Computed values

GGA-PBEsol predicts that Pt5PdCo6 (Immm) has a longest Pd–X distance (X = first-shell neighbor) of 2.646 Å.